Calculated properties

- Hg$_{7}$S$_{5}$SeTe (R3m): r2SCAN meta-GGA unit-cell volume (hexagonal axes, Z = 3) 1173 Å³
- WMnFeGa (F$\bar{4}$3m): r2SCAN meta-GGA unit-cell volume 212.3 Å³, number of atoms in the cell 16, volume per atom 13.27 Å³
- ScInS$_{2}$Te (Imm2): DFT (PBE) unit-cell volume (20 atoms) 674.3 Å³
- NaNdZr2O6 (Fm-3m): PET-OMat-S (machine-learned potential) unit-cell volume (Z = 4) 564.3 Å³
- ZnSnBi$_{2}$ (I$\bar{4}$2d): PET-OMAD-S (machine-learned potential) unit-cell volume (Z = 4) 543.6 Å³
- Ag4Hg2SiGeS8 (Pm): r2SCAN meta-GGA unit-cell volume 363.8 Å³, number of formula units Z 1
- VF$_{3}$ (Pnma): r2SCAN+U+rVV10 unit-cell volume 197.8 Å³, number of atoms in the cell 16, volume per atom 12.36 Å³
- V$_{3}$Ru$_{4}$Ni (I4/mmm): r2SCAN+rVV10 unit-cell volume 207.0 Å³, number of formula units Z 2
- CoAl$_{2}$ (I4/mmm): SevenNet-0 (machine-learned potential) unit-cell volume 177.0 Å³, number of formula units Z 4
- Au$_{3}$Ag$_{3}$Ga (P6$_{3}$/m): PET-OMat-S (machine-learned potential) unit-cell volume 247.9 Å³, number of formula units Z 2
- Hf$_{5}$Fe (C2/m): MACE-MPA-0 (machine-learned potential) unit-cell volume (Z = 2) 238.4 Å³
- LaZnAsN (R3m): DFT (PBEsol) unit-cell volume (hexagonal axes, Z = 3) 241.0 Å³